First-principles data

We ran r2SCAN+rVV10 on I41md NbAs(001) on P-4m2 Si3Ge(110) [diamond structure (100)] and found that its shortest interfacial contact distance is 2.47 Å.
When the Sb(0001)/CaWO4(001) interface is calculated with r2SCAN+rVV10, the shortest interfacial contact distance is 3.17 Å and the interface dipole is -0.187 eV.